First-principles data

Q: What does DFT (PBEsol) give for Rb2K2ZnP2 (rubidium potassium zinc phosphide) (space group R-3m, #166)?
A: The shear modulus (VRH average) is 8.53 GPa, the Young's modulus (Voigt–Reuss–Hill average) is 21.92 GPa, the second-order elastic constant C11 is 30.44 GPa, the second-order elastic constant C12 is 11.45 GPa and the second-order elastic constant C13 is 6.60 GPa.

Task: estimate the PET-OMat-S (machine-learned potential) result for Mo4AuC2As (space group P-6m2, #187).
Answer: E_form -0.1 eV per atom

Q: What does r2SCAN shifted to the HSE06 gap with spin–orbit coupling give for PoBr (space group C2/m, #12)?
A: The long-wavelength refractive index is 3.56, the electronic dielectric constant is 12.6, the refractive index at 589 nm is 3.61, the Δn(λ → ∞) is 1.148, the optical anisotropy Δn (589 nm) is 1.500 and the direct optical absorption onset E_onset at 1 μm⁻¹ is 1.00 eV.

Task: estimate the r2SCAN+rVV10 with HSE06 band edges result for the InGaP2(112) [P-4m2] [zincblende (110)]/CuGaS2(101) [I-42d] heterojunction, fit 2.
Answer: valence band offset Ev(InGaP2) − Ev(CuGaS2) 0.204 eV and conduction band offset Ec(InGaP2) − Ec(CuGaS2) -0.199 eV